{"formula": "SrPd2SiSb", "sg": "I4mm", "xc": "DFT (r2SCAN)", "unit cell volume [Å³]": 209.2, "number of atoms in the cell": 10}
{"formula": "cubic ordered Cd₀.₇₅Zn₀.₂₅S", "sg": "#215", "xc": "DFT (r2SCAN)", "unit cell volume [Å³]": 190.4, "number of atoms in the cell": 8}
{"formula": "BaSbS3", "sg": "P21/c", "xc": "r2SCAN+rVV10", "unit cell volume (Z = 4) [Å³]": 574.0}
{"formula": "triclinic Cu₂RuS₃", "sg": "#1", "xc": "r2SCAN+rVV10", "unit cell volume (72 atoms) [Å³]": 1048, "volume per atom [Å³]": 14.56}
{"formula": "orthorhombic Pt₂Au₂ZrO₅", "sg": "#31", "xc": "DFT (r2SCAN)", "unit cell volume (40 atoms) [Å³]": 531.6, "volume per atom [Å³]": 13.29}
{"formula": "trigonal Cd₃S₂Se", "sg": "#156", "xc": "PET-OMat-S (machine-learned potential)", "unit cell volume [Å³]": 328.5, "number of formula units Z": 2}
{"formula": "tetragonal In₄AgAl₃", "sg": "#123", "xc": "r2SCAN+SOC", "unit cell volume (8 atoms) [Å³]": 167.3, "volume per atom [Å³]": 20.91}
{"formula": "triclinic C₁₀H₁₃NaO₉", "sg": "#2", "xc": "r2SCAN+rVV10", "unit cell volume [Å³]": 579.5, "number of atoms in the cell": 66}
{"formula": "tetragonal FeRhIr", "sg": "#107", "xc": "DFT (r2SCAN)", "unit cell volume [Å³]": 80.40, "number of atoms in the cell": 6}
{"formula": "monoclinic Ag₂BiSbO₄", "sg": "#5", "xc": "DFT (LDA)", "remark": "doubtful: it relaxed to a cell whose proportions differ from the given one's by over 8%", "unit cell volume [Å³]": 250.4, "number of atoms in the cell": 16}
{"formula": "RbLuW2O8", "sg": "Pbcn", "xc": "r2SCANh", "unit cell volume (Z = 4) [Å³]": 767.5, "volume per atom [Å³]": 15.99}
{"formula": "hexagonal barium rhodate (BaRhO₃)", "sg": "#194", "xc": "hybrid DFT (HSE06)", "unit cell volume [Å³]": 142.2, "number of atoms in the cell": 10}